DFT results

Q: What does r²SCAN give for Al5Mn2Sc (space group I4/mmm) (+0.8% biaxial strain in the (001) plane)?
A: The (001) out-of-plane strain is -0.417 %.

Q: What does r²SCAN give for CaPt2GaPb (space group P4/nmm) (-0.8% biaxial strain in the (001) plane)?
A: The (001) out-of-plane strain is 1.075 %.